Calculated properties

monoclinic BiBO₃ (bismuth orthoborate) (space group P2₁/c, No. 14) / r2SCAN meta-GGA / square root of the a-axis mean-square displacement of Bi at 298 K 0.086 Å / Bi rms displacement from equilibrium along b, ⟨u_b²⟩^(1/2), at 298 K 0.084 Å / rms thermal displacement of Bi atoms parallel to c at 298 K 0.084 Å / square root of the a-axis mean-square displacement of B at 298 K 0.087 Å / B rms displacement from equilibrium along b, ⟨u_b²⟩^(1/2), at 298 K 0.085 Å / rms thermal displacement of B atoms parallel to c at 298 K 0.093 Å
monoclinic MgAu₂F₈ (space group P2₁/c, No. 14) / r2SCAN meta-GGA / square root of the a-axis mean-square displacement of Mg at 298 K 0.097 Å / Mg rms displacement from equilibrium along b, ⟨u_b²⟩^(1/2), at 298 K 0.126 Å / rms thermal displacement of Mg atoms parallel to c at 298 K 0.100 Å / square root of the a-axis mean-square displacement of Au at 298 K 0.101 Å / Au rms displacement from equilibrium along b, ⟨u_b²⟩^(1/2), at 298 K 0.112 Å / rms thermal displacement of Au atoms parallel to c at 298 K 0.100 Å
orthorhombic SrAl₂SiO₃N₂ (space group P2₁2₁2₁, No. 19) / r2SCAN meta-GGA / square root of the a-axis mean-square displacement of Sr at 298 K 0.093 Å / Sr rms displacement from equilibrium along b, ⟨u_b²⟩^(1/2), at 298 K 0.089 Å / rms thermal displacement of Sr atoms parallel to c at 298 K 0.090 Å / square root of the a-axis mean-square displacement of Al at 298 K 0.063 Å / Al rms displacement from equilibrium along b, ⟨u_b²⟩^(1/2), at 298 K 0.062 Å / rms thermal displacement of Al atoms parallel to c at 298 K 0.067 Å
tetragonal Zr₅Si₄ (space group P4₁2₁2, No. 92) / r2SCAN meta-GGA / rms thermal displacement of Zr atoms parallel to c at 298 K 0.063 Å / square root of the mean-square displacement (MSD) of Zr along an axis normal to c at 298 K 0.062 Å / rms thermal displacement of Si atoms parallel to c at 298 K 0.070 Å / square root of the mean-square displacement (MSD) of Si along an axis normal to c at 298 K 0.069 Å
tetragonal Nb₂FeNiSn₂ (space group I4̄2d, No. 122) / r2SCAN meta-GGA / rms thermal displacement of Nb atoms parallel to c at 298 K 0.061 Å / square root of the mean-square displacement (MSD) of Nb along an axis normal to c at 298 K 0.061 Å / rms thermal displacement of Fe atoms parallel to c at 298 K 0.061 Å / square root of the mean-square displacement (MSD) of Fe along an axis normal to c at 298 K 0.061 Å / rms thermal displacement of Ni atoms parallel to c at 298 K 0.064 Å / square root of the mean-square displacement (MSD) of Ni along an axis normal to c at 298 K 0.064 Å
rhombohedral Sr₃NiPtO₆ (space group R3̄c, No. 167) / r2SCAN+U / rms thermal displacement of O atoms parallel to c at 298 K 0.085 Å / square root of the mean-square displacement (MSD) of O along an axis normal to c at 298 K 0.084 Å
trigonal Ba₃CaRu₂O₉ (space group P3̄m1, No. 164) / r2SCAN meta-GGA / rms thermal displacement of Ba atoms parallel to c at 298 K 0.083 Å / square root of the mean-square displacement (MSD) of Ba along an axis normal to c at 298 K 0.080 Å / rms thermal displacement of Ca atoms parallel to c at 298 K 0.064 Å / square root of the mean-square displacement (MSD) of Ca along an axis normal to c at 298 K 0.065 Å / rms thermal displacement of Ru atoms parallel to c at 298 K 0.054 Å / square root of the mean-square displacement (MSD) of Ru along an axis normal to c at 298 K 0.054 Å
hexagonal La₃NiGaS₇ (space group P6₃, No. 173) / r2SCAN meta-GGA / rms thermal displacement of S atoms parallel to c at 298 K 0.098 Å / square root of the mean-square displacement (MSD) of S along an axis normal to c at 298 K 0.095 Å
CaIr2O6 (space group Pnma) / r2SCAN meta-GGA / square root of the a-axis mean-square displacement of Ca at 298 K 0.082 Å / Ca rms displacement from equilibrium along b, ⟨u_b²⟩^(1/2), at 298 K 0.072 Å / rms thermal displacement of Ca atoms parallel to c at 298 K 0.069 Å / square root of the a-axis mean-square displacement of Ir at 298 K 0.052 Å / Ir rms displacement from equilibrium along b, ⟨u_b²⟩^(1/2), at 298 K 0.051 Å / rms thermal displacement of Ir atoms parallel to c at 298 K 0.054 Å
orthorhombic BaLaAgTe₂S (space group Cmcm, No. 63) / r2SCAN+rVV10 / square root of the a-axis mean-square displacement of Ag at 298 K 0.141 Å / Ag rms displacement from equilibrium along b, ⟨u_b²⟩^(1/2), at 298 K 0.127 Å / rms thermal displacement of Ag atoms parallel to c at 298 K 0.114 Å / square root of the a-axis mean-square displacement of Ba at 298 K 0.102 Å / Ba rms displacement from equilibrium along b, ⟨u_b²⟩^(1/2), at 298 K 0.108 Å / rms thermal displacement of Ba atoms parallel to c at 298 K 0.111 Å
triclinic Sr₄Zr₄O₁₁ (space group P1, No. 1) / r2SCAN meta-GGA / square root of the a-axis mean-square displacement of O at 298 K 0.094 Å / O rms displacement from equilibrium along b, ⟨u_b²⟩^(1/2), at 298 K 0.102 Å / rms thermal displacement of O atoms parallel to c at 298 K 0.095 Å
CuAlTeSe (space group Cc) / r2SCAN meta-GGA / square root of the a-axis mean-square displacement of Cu at 298 K 0.128 Å / Cu rms displacement from equilibrium along b, ⟨u_b²⟩^(1/2), at 298 K 0.130 Å / rms thermal displacement of Cu atoms parallel to c at 298 K 0.125 Å / square root of the a-axis mean-square displacement of Al at 298 K 0.100 Å / Al rms displacement from equilibrium along b, ⟨u_b²⟩^(1/2), at 298 K 0.102 Å / rms thermal displacement of Al atoms parallel to c at 298 K 0.099 Å